Calculated properties

zinc blende aluminum phosphide, biaxial ε_∥ = +0.8%, (110) plane / WC / softest optical mode frequency at q = 0 (negative if unstable) 426.9 cm^-1
TaNbCo4 (space group F-43m, No. 216) / SCAN / net magnetization 1.00 μ_B/atom
zirconium(IV) nitride (space group R-3m, No. 166) / r2SCAN+rVV10 / lowest optical phonon frequency at Γ 85 cm^-1 / max. Gamma-point phonon frequency (incl. LO/TO splitting) 778 cm^-1 / mean infrared-active phonon frequency 153 cm^-1
Co2Zn3 (space group P4132, No. 213) / r2SCAN / density 8.40 g/cc / decomposition energy (negative if stable) -23 meV atom⁻¹ / atomisation energy per atom 2.84 eV/atom / DOS at E_F 0.46 per eV per atom
In2PAs (space group Pmn21), (100) surface, 4.3 Å film / PBEsol / computed band gap E_g 1.68 eV
niobium (space group Im-3m, No. 229) / LDA (VWN) / electronic DOS in a window of about ±0.2 eV centered on the Fermi energy 1.534 states/eV per atom / Fermi-surface average of v_F 5.605 10⁵ m/s
Tb2Rh3In (space group P-3m1) / a learned potential, quasi-harmonic to first order, on a structure that the potential relaxed and DFT didn't / α_L (directional avg., 300 K, ML potential) 10.3 ppm/°C / mean linear thermal expansion coefficient from 300 to 1000 K predicted by a machine-learning potential 10.5 ppm/°C / average Grüneisen parameter at room temperature from a machine-learning potential 1.83 / thermal pressure coefficient at room temperature from a machine-learning potential 4.01 MPa/K / α_a(300 K) from a machine-learned interatomic potential 12.1 ppm/°C / coefficient of thermal expansion in the b direction at room temperature calculated with a machine learning interatomic potential 12.1 ppm/°C
Ruddlesden-Popper Ba2ZrO4 (space group I4/mmm) / r2SCAN, of the electrons alone, at long wavelengths / linear birefringence 0.033 / index of refraction (n) 2.041
Sc4Ag3Rh (space group Im-3m, No. 229) / PBEsol / longitudinal wave velocity of the polycrystalline aggregate 4.803 km/s / aggregate shear-wave velocity V_S 2.383 km/s / elastic-constant Debye temperature T_D 301.2 K
Os3Sb2As4 (space group P21, No. 4) / r2SCAN / modulus of rigidity (G) 116 GPa / elastic modulus (E) 281 GPa
ReBe22 (space group Fd-3m, No. 227) / r2SCAN / density 3.37 g/cc / decomposition energy (negative if stable) -4 meV atom⁻¹ / atomisation energy per atom 4.03 eV/atom / DOS at E_F 0.15 per eV per atom; vs experiment: density 3.304 g/cm³ (X-ray density)
CsBeCl3 (space group Pm-3m, No. 221) / r2SCAN / density 3.69 g/cc / decomposition energy (negative if stable) 395 meV atom⁻¹ / atomisation energy per atom 3.27 eV/atom
rhombohedral potassium iodate / r2SCAN / density 3.98 g/cc / decomposition energy (negative if stable) 8 meV atom⁻¹ / atomisation energy per atom 3.11 eV/atom; vs experiment: KIO3 (monoclinic): density 3.93 g/cm³ (305 K)
NaTl-type LiZn (space group Fd-3m), +3.6% shear strain between [001] and [110] / PBEsol / mean distance to the closest neighbouring atom 2.576 Å / smallest first-neighbour distance of lithium 2.571 Å / maximum first-shell bond length around lithium 2.674 Å
copper monosulfide (space group P63/mmc, No. 194) / PBEsol / computed band gap E_g 0.00 eV
CaCuTeF (space group P4/nmm, No. 129) / r2SCAN / density 5.52 g/cc / decomposition energy (negative if stable) 49 meV atom⁻¹ / atomisation energy per atom 4.33 eV/atom